Calculated properties

According to r²SCAN+rVV10, Nb1 Ni2 Se1 Te1 [No. 62] has a unit cell volume (20 atoms) of 370.2 Å³ and a volume per atom of 18.51 Å³.
At the WC level, F6 Ga1 Lu1 [No. 148] shows a unit-cell volume (hexagonal axes, 24 atoms) of 338.6 Å³.
At the PBE level, Ag2 Pb1 [No. 191] shows a cell volume of 67.49 Å³ and a number of atoms in the cell of 3.
According to SOGGA, Co1 La2 [No. 166] has a conventional cell volume (hexagonal axes, 9 atoms) of 241.0 Å³ and a volume per atom of 26.77 Å³.
At the HSE06 level, Cs3InF6 [Fm-3m] shows a unit-cell volume (40 atoms) of 941.2 Å³.
At the HSE06 level, O12 Ra4 Sr3 [No. 15] shows a cell volume (76 atoms) of 1325 Å³ and a volume per atom of 17.43 Å³.
At the r²SCAN+U level, F9 Fe2 Sc1 [No. 164] shows a cell volume (12 atoms) of 180.0 Å³.
At the HSE06 level, galenobismutite (PbBi2S4) shows a cell volume (28 atoms) of 733.6 Å³.
At the PBE level, C15 SrPt2 shows a unit cell volume of 489.5 Å³ and a number of atoms in the cell of 24.
At the r²SCAN level, B4 Ba1 Hf2 O12 Pb1 [No. 155] shows a conventional cell volume (hexagonal axes, Z = 3) of 761.4 Å³.
According to HSE06, CaMg5P4 [P-3m1] has a unit cell volume of 203.8 Å³ and a number of formula units Z of 1.
At the PBE level, Al3 Co12 Zn1 [No. 123] shows a cell volume V (16 atoms) of 183.1 Å³.
At the r²SCAN level, Fe2 La3 Sn7 [No. 65] shows a unit cell volume of 614.9 Å³ and a number of formula units Z of 2.
According to r²SCAN, Al1 Cu4 Zn1 [No. 12] has a conventional cell volume of 146.6 Å³ and a number of atoms in the cell of 12.
At the r²SCAN level, Ba2CdAs2 [Cmc21] shows a unit-cell volume (Z = 4) of 657.6 Å³ and a volume per atom of 32.88 Å³.
At the PBE level, As2 Co1 Li2 Mn1 [No. 115] (remark: doubtful) shows a unit-cell volume (Z = 1) of 91.12 Å³.